Simulation summary

| formula | space group | theory | remark | result |
|---|---|---|---|---|
| Sc3Ir2Ga4 | C2/m | DFT-PBEsol | - | volume of the conventional unit cell (Z = 2) 299.9 Å³; volume per atom 16.66 Å³ |
| ScNi2Al | P4/mmm | mBEEF | - | volume of the conventional unit cell 54.48 Å³; number of formula units Z 1 |
| Zr3RhPd2 | Cmmm | DFT-r2SCAN | - | volume of the conventional unit cell 219.5 Å³; number of atoms in the cell 12 |
| titanium(IV) oxide | Pnma | DFT-PBE | - | volume of the conventional unit cell (Z = 4) 204.1 Å³; volume per atom 17.01 Å³ |
| Lu3GeS2 | C2/c | DFT-PBEsol | - | volume of the conventional unit cell 485.8 Å³; number of formula units Z 4; volume per atom 20.24 Å³ |
| HfSnO3 | R-3 | r2SCAN+rVV10 | - | volume of the conventional unit cell (hexagonal axes) 510.3 Å³; number of atoms in the cell 30 |
| W2TiMoSe8 | P3m1 | r2SCAN+rVV10 | - | volume of the conventional unit cell (Z = 1) 252.1 Å³ |
| LaRu2SiAs | I4mm | PET-OMAD-S (machine-learned potential) | - | volume of the conventional unit cell 177.8 Å³; number of atoms in the cell 10; volume per atom 17.78 Å³ |
| Tl3S4 | R-3m | r2SCAN+rVV10 | - | volume of the conventional unit cell (hexagonal axes) 492.0 Å³; number of atoms in the cell 21; volume per atom 23.43 Å³ |
| C12H14Br2CuN2 | P21/c | r2SCAN+rVV10 | - | volume of the conventional unit cell 652.2 Å³; number of formula units Z 2; volume per atom 10.52 Å³ |
| CaCuAlGe2 | I-4m2 | DFT-r2SCAN | - | volume of the conventional unit cell (Z = 2) 184.8 Å³ |
| Sc4Ta3NbO16 | C2 | DFT-r2SCAN | - | volume of the conventional unit cell 563.0 Å³; number of formula units Z 2 |
| K6HgSe4 | P63mc | r2SCAN+rVV10 | - | volume of the conventional unit cell 723.6 Å³; number of atoms in the cell 22 |
| Pd3Pt2AuIn6 | Immm | DFT-HSE06 | - | volume of the conventional unit cell 429.4 Å³; number of atoms in the cell 24; volume per atom 17.89 Å³ |
| LuCoZnGa4 | Cmmm | DFT-r2SCAN | - | volume of the conventional unit cell (Z = 4) 455.6 Å³; volume per atom 16.27 Å³ |
| Y6Co2Ga | Immm | DFT-r2SCAN | - | volume of the conventional unit cell 895.0 Å³; number of atoms in the cell 36 |
| Cu2B2SeS3 | C2 | DFT-HSE06 | - | volume of the conventional unit cell 237.1 Å³; number of formula units Z 2 |
| KNaH4N2 | Pm | SCAN+rVV10 | doubtful: the cell isn't fully relaxed | volume of the conventional unit cell 93.14 Å³; number of atoms in the cell 8 |
| Ti3CdC2 | R-3m | DFT-r2SCAN | - | volume of the conventional unit cell (hexagonal axes, 18 atoms) 240.7 Å³; volume per atom 13.37 Å³ |
| SrRhPdO6 | P312 | PET-OMat-S (machine-learned potential) | - | volume of the conventional unit cell 127.8 Å³; number of atoms in the cell 9 |
| K2Al2Se3Te | C2 | SevenNet-0+D3(BJ) (machine-learned potential) | - | volume of the conventional unit cell 466.3 Å³; number of atoms in the cell 16; volume per atom 29.14 Å³ |
| GeZr2NbO8 | P-4m2 | DFT-PBE | - | volume of the conventional unit cell 136.7 Å³; number of atoms in the cell 12; volume per atom 11.39 Å³ |
| Nb3Au | Pm-3n | DFT-HSE06 | - | volume of the conventional unit cell 140.7 Å³; number of atoms in the cell 8 |
| BaSrHfSnO6 | P42/mmc | DFT-PBEsol | - | volume of the conventional unit cell 278.1 Å³; number of atoms in the cell 20 |